Simulation summary

Q: What does HSE give for Os$_{3}$Al (space group Fm$\bar{3}$m)?
A: The volume of the conventional unit cell is 222.9 Å³, the number of formula units Z is 4 and the volume per atom is 13.93 Å³.

Task: estimate the GGA-PBE result for Na$_{2}$CdSnS$_{4}$ (space group C2).
Answer: cell volume (Z = 2) 443.2 Å³

Task: estimate the r²SCAN result for Sc$_{3}$In$_{5}$ (space group Cmmm).
Answer: unit-cell volume (16 atoms) 360.3 Å³

Task: estimate the r²SCAN result for Rb$_{3}$Y$_{2}$(AsO$_{4}$)$_{3}$ (space group C2/c).
Answer: unit-cell volume 1253 Å³ and number of atoms in the cell 80

Q: What does PET-OMat-S (machine-learned potential) give for PtAl$_{5}$ (space group P$\bar{3}$m1)?
A: The unit-cell volume (6 atoms) is 96.75 Å³.

Q: What does MACE-MPA-0 (machine-learned potential) give for FeCo$_{2}$Ni$_{4}$Zn (space group Pmm2)?
A: The volume of the unit cell is 90.92 Å³ and the number of formula units Z is 1.

Q: What does vdW-DF2 give for AuCu3-type LuPd$_{3}$?
A: The unit cell volume is 74.80 Å³ and the number of atoms in the cell is 4.

Q: What does GGA-PBEsol give for Ag$_{2}$ZnGeTe$_{4}$ (space group I$\bar{4}$)?
A: The volume of the conventional unit cell is 473.6 Å³ and the number of atoms in the cell is 16.

Task: estimate the r2SCAN+U result for monoclinic CoSeO3·H2O (space group P21, no. 4).
Answer: cell volume 186.7 Å³, number of formula units Z 2 and volume per atom 11.67 Å³

Task: estimate the r2SCAN+D4 result for NaCd2InSe2S2 (space group Fmm2).
Answer: conventional cell volume (32 atoms) 875.3 Å³

Q: What does PBEsol+SOC give for ordered HfIn$_{0.8}$Al$_{0.2}$ (space group P4/mmm)?
A: The unit-cell volume is 202.4 Å³ and the number of atoms in the cell is 10.

Task: estimate the r2SCAN+rVV10 result for Ba$_{3}$UN$_{4}$ (space group Fmm2).
Answer: cell volume V 655.4 Å³ and number of formula units Z 4

Task: estimate the vdW-DF-C09 result for BaZn$_{2}$Bi$_{2}$ (space group P$\bar{3}$m1).
Answer: cell volume V (5 atoms) 152.4 Å³ and volume per atom 30.49 Å³

Q: What does LDA give for TaNbN$_{2}$ (space group C2/m)?
A: The cell volume is 167.0 Å³ and the number of formula units Z is 4.

Task: estimate the rVV10 result for cubic GaKZn2 (space group F-43m).
Answer: unit cell volume 369.8 Å³, number of formula units Z 4 and volume per atom 23.11 Å³

Task: estimate the r2SCAN+rVV10 result for Tl$_{8}$PbSnTe$_{6}$ (space group I4/m).
Answer: cell volume V (32 atoms) 1024 Å³

Q: What does r²SCAN give for Sr$_{2}$IrGa$_{6}$ (space group P$\bar{3}$m1)?
A: The cell volume (Z = 1) is 181.7 Å³.

Q: What does r2SCAN+rVV10 give for ZrTi$_{2}$Pt (space group P4$_{2}$/mmc)?
A: The unit cell volume is 137.8 Å³ and the number of formula units Z is 2.

Q: What does r2SCAN+rVV10 give for Cd2GeS4 (space group Fd-3m)?
A: The cell volume is 1189 Å³ and the number of atoms in the cell is 56.

Task: estimate the GGA-PBE result for Ag$_{2}$NiCl$_{4}$ (space group Cmmm).
Answer: unit cell volume 331.4 Å³ and number of formula units Z 2

Q: What does r²SCAN give for CaPtSiO$_{5}$ (space group P$\bar{1}$)?
A: The unit cell volume (16 atoms) is 184.8 Å³.

Task: estimate the LDA result for silicon disulfide (space group P6$_{2}$22).
Answer: unit cell volume (Z = 3) 228.4 Å³

Task: estimate the r²SCAN result for In6GaB3P4As6 (space group C2).
Answer: unit cell volume 874.4 Å³, number of formula units Z 2 and volume per atom 21.86 Å³

Task: estimate the GGA-PBEsol result for xifengite (Fe$_{5}$Si$_{3}$).
Answer: unit-cell volume (16 atoms) 175.3 Å³ and volume per atom 10.96 Å³

Task: estimate the r²SCAN result for SrMg2Au4 (space group I4/mmm).
Answer: unit-cell volume 287.0 Å³ and number of formula units Z 2

Task: estimate the r2SCAN+D3(BJ)-ATM result for Sc$_{7}$InN$_{8}$ (space group C2/m).
Answer: volume of the unit cell 366.4 Å³, number of formula units Z 2 and volume per atom 11.45 Å³

Task: estimate the CHGNet 0.3.0 (machine-learned potential) result for ordered Mg$_{0.75}$Zn$_{0.25}$S (space group P$\bar{4}$3m).
Answer: unit cell volume 179.1 Å³ and number of atoms in the cell 8

Q: What does LDA give for NbWSSe3 (space group P3m1)?
A: The unit cell volume is 116.3 Å³, the number of atoms in the cell is 6 and the volume per atom is 19.39 Å³.

Q: What does TM give for Hf$_{3}$PdAg$_{2}$ (space group P4/mmm)?
A: The volume of the conventional unit cell (Z = 1) is 111.7 Å³.

Task: estimate the r²SCAN result for MgCo8Ru3 (space group P-3m1).
Answer: unit cell volume (Z = 1) 146.5 Å³

Q: What does r2SCAN+rVV10 give for TmPaSe$_{4}$ (space group C2/m)?
A: The volume of the unit cell (Z = 2) is 354.1 Å³.

Q: What does GGA-PBEsol give for Ti$_{2}$TaNbSi$_{8}$ (space group Pm)?
A: The unit cell volume is 171.5 Å³, the number of formula units Z is 1 and the volume per atom is 14.29 Å³.